| Formula | Symmetry | Functional | Result | measured |
|---|---|---|---|---|
| ordered Hg0.5Cd0.5Sb | P212121 | r2SCAN | mass per unit volume 7.76 g/cm^3; energy above the convex hull of competing phases 13 meV/atom; E_coh 1.70 eV per atom | - |
| UCoGa | P-62m | r2SCAN | theoretical E_gap 0.00 eV | band gap 0 eV (ZrNiAl type, a metal, no gap) |